Calculated properties

Q: What does r²SCAN give for the (100) surface plane of tetragonal Y2RuF2 (yttrium ruthenium fluoride) (I4/mmm, tetragonal) (slab thickness = 12.2 Å)?
A: The surface energy is 1.3 J/m2.

Q: What does r2SCAN+rVV10 give for NaGe<sub>3</sub>SbTe<sub>5</sub>(201) surface (Cm)?
A: The surface energy is 0.4 J/m2.

Task: estimate the r2SCAN+rVV10 result for the (111) surface of OsInGa (Fdd2) (remark: may be polar).
Answer: surface energy 1.5 J/m2

Q: What does r²SCAN give for the (111) surface of ZrIr (Pm-3m)?
A: The surface energy is 1.6 J/m2.

Q: What does r²SCAN give for the (111) surface of Pt2CuAl (P4/mmm) (ending in Pt2CuAl over Pt2CuAl)?
A: The surface energy is 1.7 J/m2.

Q: What does r2SCAN+D3(BJ)+SOC give for PtCu<sub>3</sub>(100) surface (I4/mmm) (7.4 Å film) (remark: doubtful: it includes the strain energy of another functional's geometry)?
A: The surface energy is 2.4 J/m2.

Task: estimate the r2SCAN+rVV10 result for the (100) surface of RhTe3 (P21/c) (remark: may be polar).
Answer: surface energy 0.7 J/m2

Task: estimate the r²SCAN result for Tm<sub>2</sub>CdIn<sub>5</sub>(113) surface (P4/mmm).
Answer: surface energy 0.9 J/m2

Task: estimate the r²SCAN result for MgNb<sub>2</sub>B<sub>6</sub>(0001) surface (P6/mmm).
Answer: surface energy 1.7 J/m2

Q: What does HSE give for Y<sub>5</sub>NiAu<sub>4</sub>(101) surface (P4/mmm) (10.3 Å film) (remark: doubtful: it includes the strain energy of another functional's geometry)?
A: The surface energy is 1.2 J/m2.

Q: What does r²SCAN give for Hf<sub>4</sub>TiC<sub>5</sub>(001) surface (I4/m) (top layer Hf<sub>4</sub>TiC<sub>5</sub>, then Hf<sub>4</sub>TiC<sub>5</sub>)?
A: The surface energy is 1.8 J/m2.

Q: What does r²SCAN give for ScRuSn(001) surface (I4/mmm) (top layer ScSn, then 2 Ru)?
A: The surface energy is 0.6 J/m2.

Q: What does r²SCAN give for Mn<sub>3</sub>Fe<sub>4</sub>Pd(113) surface (Fmmm)?
A: The surface energy is 2.0 J/m2.

Task: estimate the HISS result for KAuBr<sub>3</sub>(100) surface (C2/m) (10.8 Å film) (remark: doubtful: it includes the strain energy of another functional's geometry).
Answer: surface energy 0.1 J/m2

Q: What does r²SCAN give for Cu<sub>2</sub>CdSnSe<sub>3</sub>S(001) surface (Cm)?
A: The surface energy is 0.3 J/m2.

Q: What does r2SCAN+rVV10 give for BaBS<sub>3</sub>(112) surface (P1)?
A: The surface energy is 0.3 J/m2.

Q: What does r²SCAN give for V<sub>2</sub>InC(0001) surface (P6<sub>3</sub>/mmc)?
A: The surface energy is 1.7 J/m2.

Task: estimate the DFT-LDA result for Cu<sub>4</sub>Al(0001) surface (P-3m1) (20.3 Å film) (remark: doubtful: it includes the strain energy of another functional's geometry).
Answer: surface energy 1.8 J/m2

Q: What does r²SCAN give for Ti<sub>6</sub>Ru<sub>7</sub>Al(12-32) surface (R-3)?
A: The surface energy is 3.1 J/m2.

Task: estimate the r²SCAN result for the (21-30) surface of wurtzite GaN (P63mc).
Answer: surface energy 2.0 J/m2

Q: What does mBEEF give for Nb<sub>3</sub>N<sub>2</sub>(10-11) surface (R-3c) (8.7 Å film) (remark: doubtful: it includes the strain energy of another functional's geometry)?
A: The surface energy is 2.2 J/m2.

Task: estimate the r²SCAN result for the (111) surface of Li3Ca4NbSi4 (P-43m) (remark: may be polar).
Answer: surface energy 0.7 J/m2

Q: What does r²SCAN give for the (10-10) surface of ReRuB2 (P-6m2)?
A: The surface energy is 2.9 J/m2.